Computed values

- CdSiO3 (C2/c, #15), wavelength: 248, thickness: 2000, diameter: 80, bias: 5, gap: HSE06, bands: semilocal: AMSET (on r2SCAN's bands) μ_e in the photodiode 36.2 cm2/V·s, photodiode hole mobility μ_h 1.3 cm2/V·s